First-principles data

formula, method, calculated bandgap of the first layer [eV], calculated bandgap of the second layer [eV]
interface of LaLuO3 with Pb0.5Ba0.5HfO3 grown on Pb0.5Ba0.5HfO3(001), a dielectric-dependent hybrid + spin-orbit coupling, 6.609, 4.485